Zr4Fe4Ge7 in I4/mmm; DFT (r2SCAN); g(EF): 0.45 per eV per atom
Cu3Au8Al2 in Cmmm; DFT (r2SCAN); g(EF): 0.32 per eV per atom